compound & space group & system & functional & remark & result \\
\hline
Hf$_2$AsS$_2$ & #166 & - & r2SCAN+rVV10 & - & mean Bader basin volume (Hf) 13.0 Å³; mean Bader basin volume (As) 24.5 Å³; mean Bader basin volume (S) 27.9 Å³ \\
Sr3Pr2UP6 & C2/m, no. 12 & - & r2SCAN+rVV10 & 4f levels left out & energy above hull 32 meV/atom; density 5.04 g/cm³; formation energy with spin-orbit coupling -1.422 eV/atom \\
LuBiO3 & Pnma & at 600 K & r2SCAN meta-GGA & - & frequency below which heat is carried in 100 nm grains (50%) 66 cm-1; frequency below which heat is carried in 100 nm grains (90%) 186 cm-1 \\
YLuPt2In4 & Amm2 & - & r2SCAN meta-GGA & - & formation energy -0.86 eV/atom \\
Ta3SnB2 & P63/mmc & - & r2SCAN meta-GGA & - & electrons per atom (filled shells, B 2p) 2.5; band centre from the Fermi level (filled shells, B 2p) -3.44 eV \\
tripotassium antimonide & #194 & - & r2SCAN+rVV10 & - & mean Bader basin volume (K) 27.8 Å³; mean Bader basin volume (Sb) 82.8 Å³ \\
Tl3La2CeTe6 & C2/m & - & HSE06 hybrid DFT & - & computed band gap 1.31 eV \\
Ca$_2$MoO$_5$ & #5 & at T = 300 K & r2SCAN meta-GGA & - & cubic forces at classical thermal displacements percent of harmonic 15; four phonon percent of heat carrying phonons scattering 8; tunnelling percent of conductivity 5 \\
sodium pentahydrogen bis(phosphate) & #14 & (10$\bar{2}$) face, top layer H, then H and O, from the bulk band edges & HSE06 hybrid DFT & - & surface electron affinity 1.53 eV \\
Sc$_6$MnCo$_2$ & #71 & - & r2SCAN meta-GGA & - & mean Bader charge (Sc) 1.15 e; mean Bader charge (Mn) -2.15 e; mean Bader charge (Co) -2.37 e \\
Sr2CuAu6Al & C2/m & - & r2SCAN meta-GGA & - & electrons per atom (filled shells, Cu 3d) 9.8; band centre from the Fermi level (filled shells, Cu 3d) -2.64 eV; electrons per atom (filled shells, Au 5d) 9.8; band centre from the Fermi level (filled shells, Au 5d) -4.77 eV; electrons per atom (filled shells, Al 3p) 2.7; band centre from the Fermi level (filled shells, Al 3p) -3.49 eV \\
Ag3HfF7 & Cm & Sc on Hf's site & r2SCAN with HSE06 band edges & further charges may be stable; Its formation energy is below zero at every Fermi level, so either the crystal takes up this defect in bulk, or a competing phase that would limit it isn't listed & transition level above valence band (0/-1) 2.05 eV; transition level below conduction band (0/-1) 1.45 eV \\
Rb$_3$BAs$_2$ & #15 & - & r2SCAN + spin-orbit coupling & - & valence spin splitting 0.00 meV; valence spin splitting coefficient α 0.00 eV Å; conduction spin splitting 0.00 meV; conduction spin splitting coefficient α 0.00 eV Å \\
Y2Zn2In3 & Cmcm & - & r2SCAN meta-GGA & - & field gradient Vzz (Zn) -2.70 ×10²¹ V/m²; field gradient's asymmetry (Zn) 0.50; quadrupole coupling size (Zn) 7.97 MHz; highest NQR line (Zn) 2.29 MHz \\
K$_2$TlPuBr$_6$ & #14 & - & r2SCAN+U & - & energy above hull 22 meV/atom; density 4.48 g/cm³ \\
Sr$_2$LaCu & #99 & - & HSE06 hybrid DFT & - & computed band gap 0.00 eV \\
Cs$_2$AlU$_3$O$_{12}$ & #166 & - & r2SCAN meta-GGA & - & interband ε2 (0.5 eV) 2.5; interband ε2 (0.75 eV) 2.0; interband ε2 (1 eV) 0.90; interband ε2 (1.25 eV) 0.93; interband ε2 (1.5 eV) 0.84; interband ε2 (2 eV) 0.33 \\
film of cubic RbI(100) on cubic GaAs(110) & - & - & r2SCAN+rVV10 & - & work of separation 0.204 J/m²; shortest distance across 2.80 Å; interface dipole -0.784 eV \\
Y$_3$VO$_6$ & #206 & - & r2SCAN+U+rVV10 & the magnetic order is undecided & net magnetic moment 0.20 μB/atom \\
strontium titanium trioxide & #38 & - & DFT (PBEsol) & doubtful & shortest distance from Ti to another atom 1.903 Å \\
SrNi$_2$Cu$_3$ & #191 & - & r2SCAN meta-GGA & - & nearest neighbours (Ni–Cu) 2.46 Å; nearest neighbours (Sr–Ni) 2.95 Å \\
Ag3Zn & I4/mmm & - & r2SCAN meta-GGA & - & states at the Fermi level 0.26 per eV per atom \\
Sc$_2$AlCrO$_6$ & #146 & - & r2SCAN+U & - & computed least direct gap 3.73 eV \\
EuIn$_4$ & #12 & - & r2SCAN meta-GGA & - & nearest neighbours (In–In) 2.87 Å; nearest neighbours (Eu–In) 3.39 Å \\